Calculations on a titanium substitutional on tantalum in trirutile Ta2ZnO6 with r2SCAN with HSE06 band edges yield a transition level above valence band (+1/-1) of 0.70 eV, a transition level below conduction band (+1/-1) of 3.77 eV, a transition level above valence band (-1/-2) of 3.89 eV and a transition level below conduction band (-1/-2) of 0.58 eV.

With DFT (r2SCAN), we obtain for lithium technetium nitride (Li5TcN4) (space group Pmmn) an electron mass (along b) of 1.6 m_e, an electron mass (along a) of 2.0 m_e and an electron mass (along c) of 2.1 m_e.

With DFT (r2SCAN), we obtain for Y2Ru2B2C (space group C2/m) an electrons per atom (filled shells, Y 4d) of 1.9, a band centre from the Fermi level (filled shells, Y 4d) of -2.77 eV, an electrons per atom (filled shells, Ru 4d) of 7.1, a band centre from the Fermi level (filled shells, Ru 4d) of -3.49 eV, an electrons per atom (filled shells, B 2p) of 2.4 and a band centre from the Fermi level (filled shells, B 2p) of -3.06 eV.

With evGW@r2SCAN, we obtain for RbK2AsF6 (space group Fm-3m) a calculated smallest direct gap of 7.494 eV and a median energy of the optical transitions of 14.75 eV.

With DFT (r2SCAN), we obtain for intermetallic SrIrZnGa (space group R3m) a reflectance (450 nm) of 51 %, a reflectance (550 nm) of 53 %, a reflectance (633 nm) of 58 % and a reflectance (650 nm) of 59 %.

With r2SCAN+rVV10, we obtain for potassium lead yttrium chloride (KPbYCl6) (space group P-31c) an electrons per atom (filled shells, K 3p) of 6.0, a band centre from the valence band top (filled shells, K 3p) of -11.37 eV, an electrons per atom (filled shells, Pb 6s) of 2.0, a band centre from the valence band top (filled shells, Pb 6s) of -5.46 eV, an electrons per atom (filled shells, Pb 6p) of 1.2 and an electrons per atom (filled shells, Y 4d) of 1.6.

With DFT (r2SCAN), we obtain for intermetallic NbV2Al (space group Fm-3m) a rms displacement along one axis at 298 K (Nb) of 0.058 Å, a rms displacement along one axis at 298 K (V) of 0.066 Å and a rms displacement along one axis at 298 K (Al) of 0.070 Å.

With DFT (r2SCAN), we obtain for intermetallic MgRhSn (space group P-62m) a states at Fermi level with spin-orbit coupling of 0.43 per eV per atom.

Calculations on Ti2SiO (space group R3m) with N12 yield a volume of 12 Å³/atom.

Calculations on C22H24S2 (space group P-1) with r2SCAN+rVV10 shifted to the HSE06 gap yield an onset of direct absorption at 1 per μm of 3.36 eV, a calculated onset above band gap of 0.00 eV, an onset of direct absorption at 10 per μm of 3.37 eV, a direct absorption at 589 nm of 0.00 per μm and an efficiency of an ideal solar cell 0.5 μm thick by direct absorption of 1.8 %.

Calculations on lanthanum ruthenium gold carbide (La2RuAuC) (space group P4/mmm) with DFT (r2SCAN) yield a states at Fermi level with spin-orbit coupling of 0.47 per eV per atom.

With r2SCAN+rVV10, we obtain for sodium yttrium actinium telluride (Na3Y2AcTe6) (space group C2/m) an energy above hull of 11 meV/atom, a cohesive energy of 4.17 eV/atom, a density of 5.22 g/cm³ and a formation energy with spin-orbit coupling of -1.583 eV/atom.

With DFT (PBEsol), we obtain for ScBN2 (space group R3m) a volume of 10 Å³/atom.

With DFT (r2SCAN), we obtain for hexagonal La2O3 (space group P-3m1) a distance to the next valence band of 0.08 eV.

With r2SCAN+SOC, we obtain for intermetallic ScPt2Ga (space group I4/mmm) a volume of 16 Å³/atom.

With DFT (r2SCAN), we obtain for intermetallic TiRhPd (space group P6_3/mmc) a nearest neighbours (Ti–Rh) of 2.52 Å and a nearest neighbours (Pd–Pd) of 2.68 Å.